Simulation summary

| crystal | symmetry | method | result |
|---|---|---|---|
| PbH<sub>3</sub>Br | No. 36 | rVV10 | unit-cell volume 378.7 Å³; number of atoms in the cell 20 |
| MnHfBr<sub>6</sub> | No. 148 | PBEsol | unit cell volume (hexagonal axes) 662.3 Å³; number of formula units Z 3 |
| GaP | No. 194 | LDA | unit cell volume 65.21 Å³; number of atoms in the cell 4 |
| Pd6CuTe | Fm-3m | r2SCAN | unit-cell volume 492.2 Å³; number of formula units Z 4 |
| TaPd5Zn4 | P4/mmm | PBEsol | cell volume V (Z = 1) 141.3 Å³; volume per atom 14.13 Å³ |
| WTa5 | P2/m | MACE-MPA-0 (machine-learned potential) | volume of the unit cell (Z = 1) 106.9 Å³ |
| TiSnO<sub>4</sub> | No. 18 | HSE06 | volume of the unit cell 131.4 Å³; number of formula units Z 2 |
| YIn<sub>4</sub>N<sub>5</sub> | No. 87 | r2SCAN | cell volume V (20 atoms) 261.8 Å³ |
| Sb<sub>2</sub>Te<sub>3</sub> | No. 62 | PET-OMat-S+D3(BJ) (machine-learned potential) | volume of the conventional unit cell 636.1 Å³; number of formula units Z 4; volume per atom 31.81 Å³ |
| BaSrCdPBi | Cmc21 | r2SCAN | unit-cell volume (20 atoms) 658.5 Å³ |
| FeCo<sub>3</sub>Ni<sub>8</sub> | No. 162 | MEAM (force field) | volume of the unit cell 133.0 Å³; number of formula units Z 1 |
| AlBO<sub>3</sub> | No. 12 | r2SCAN | conventional cell volume (Z = 4) 150.2 Å³; volume per atom 7.510 Å³ |